DFT results

We ran r2SCAN+U+rVV10 on Cs3NaTi2Cl9 [C2/m] and found that its cell volume V (Z = 2) is 814.5 Å³ and its volume per atom is 27.15 Å³.
We ran PET-OMAD-S (machine-learned potential) on Sr2Sc2Se5 [Ima2] and found that its cell volume V (36 atoms) is 1015 Å³.
When K2CuBi [Cmcm] is calculated with DFT-r2SCAN, the conventional cell volume is 545.3 Å³ and the number of atoms in the cell is 16.
We ran PET-OMAD-S (machine-learned potential) on Hf2ZrCN2 [P3m1] and found that its unit cell volume (6 atoms) is 70.97 Å³ and its volume per atom is 11.83 Å³.